First-principles data

[r2SCAN+U, scaled to measurement] α-AlBaCaF7: Mn²⁺ emission energy (r2SCAN+U) = 2.30 eV